DFT results

## Cu$_{3}$Au(111) on a C-terminated ζ-Fe2N-type W$_{2}$C(110) substrate
r2SCAN+rVV10 results
work of separation (WoS): 2.52 J/m^2
interfacial work of adhesion (bounded above by 2γ of the metal): 2.52 J/m^2
contact angle θ: 57 °
interface distance d$_{int}$: 1.83 angstrom

## tetragonal Sr$_{5}$Mn$_{5}$O$_{13}$ [P4/m]
r2SCAN+U and PBEsol+U results
electronic dielectric constant: 7.51
ionic dielectric constant: 15.0
refractive index (RI): 2.74
birefringence: 0.172
reflectance R (hν < E$_{g}$): 0.216
electronic polarizability: 46.3 Å³ per formula unit

## orthorhombic Y$_{4}$Co$_{3}$Zn [Pmm2]
r2SCAN results
shear modulus of elasticity: 26.5 GPa
Young's modulus of elasticity: 69.7 GPa
Poisson ratio: 0.32
D$_{calc}$: 5.73 g/cc
B: 61.9 GPa
universal elastic anisotropy index: 0.64

## triclinic TcH$_{3}$C$_{2}$O$_{2}$Cl$_{2}$ [P$\bar{1}$]
r2SCAN+rVV10 results
shortest H–C bond length: 1.09 angstrom
shortest C–O bond length: 1.27 angstrom
shortest Tc–O bond length: 2.03 angstrom
shortest Tc–Cl bond length: 2.29 angstrom

## orthorhombic Ga$_{2}$AsN [Pmc2$_{1}$]
PBEsol results
mean atomic volume: 16.3 Å³ per atom

## In2AlGaS4 [I-42m]
LDA results
D(E) averaged from about 0.2 eV below to about 0.2 eV above E$_{F}$: 0.058 states/eV per atom

## monoclinic Ba$_{2}$Zn(PO$_{4}$)$_{2}$ [C2/m]
r2SCAN results
formation energy: -2.79 eV/atom

## Lu4CuIn3 [P4/mmm], +2.4% biaxial strain in the (001) plane
r2SCAN results
a-axis length: 3.491 angstrom
lattice constant c: 15.55 angstrom
D$_{calc}$: 9.709 g/cc
nearest-neighbor distance averaged over all atoms: 3.112 angstrom
minimum first-shell coordination distance d$_{min}$ of Cu: 2.948 angstrom
longest Cu bond length in the first coordination shell: 2.948 angstrom

## orthorhombic V$_{6}$FeRh [Cmmm]
r2SCAN results
real dielectric function ε$_{1}$(633 nm): -9.3
imaginary part of the relative permittivity at 633 nm: 32

## NaLaHgF6 [P3]
HSE06 results
calculated E$_{g}$^dir: 5.58 eV
calculated band gap including spin-orbit coupling: 5.20 eV
calculated minimum direct band gap with spin-orbit coupling: 5.37 eV

## orthorhombic C$_{12}$H$_{8}$Cl$_{2}$N$_{4}$Ni [Fdd2]
r2SCAN+rVV10 results
depth of the other spin channel's band edge below the valence band maximum: 0.35 eV
absolute difference between majority- and minority-spin CBM energies: 0.01 eV

## orthorhombic CaIr$_{2}$Al$_{3}$ [Cmcm]
r2SCAN results
unscreened free-carrier plasma energy ħω_p: 3.68 eV
minimum unscreened ħω_p over polarizations: 3.51 eV
energy of the lowest plasmon mode: 16.59 eV
plasmonic quality factor −ε$_{1}$/ε$_{2}$ at 633 nm: 0.63
solar absorptance α$_{s}$ (opaque): 40 %
daylight transmittance of a 10 nm film: 45 %